First-principles data

| formula | symmetry | system | method | remark | result |
|---|---|---|---|---|---|
| tetragonal AlPd<sub>2</sub>La<sub>5</sub> | No. 140 | - | r2SCAN | - | (ρλ)_max (worst transport axis) 48.2 ×10⁻¹⁶ Ω m² |
| rhombohedral barium manganite | No. 160 | neutral vacancy on the O sublattice (site 1 of 3), 30-atom cell, chemical potentials of the pure elements | PBEsol | - | defect formation enthalpy ΔH<sub>f</sub> 3.6 eV |
| cubic CaNa<sub>10</sub>Si<sub>12</sub> | No. 217 | - | HSE06 | - | computed lowest direct bandgap 1.49 eV; computed band gap including spin-orbit coupling 1.37 eV |
| monoclinic HfCu<sub>2</sub>Ba<sub>2</sub>Se<sub>5</sub> | No. 12 | mobile holes (h⁺) | r2SCAN + SOC | The undoped crystal's own electrons and holes change the coefficient by 10 μV/K or more up to 10¹⁸ per cm³ at 300 K, up to 10¹⁹ at 600 K and up to 10²⁰ at 900 K, and the second set's often at heavier doping and lower temperature too. Those values, of which some even have their sign reversed, hang on the gap, and on giving electrons and holes the same relaxation time. r2SCAN usually makes a gap too narrow. HSE06 gives these bands a gap of 0.67 eV | peak thermoelectric power factor per relaxation time at 300 K for a thermopower magnitude of 100 μV/K or more 3.5 ×10¹⁰ W/(m K² s) |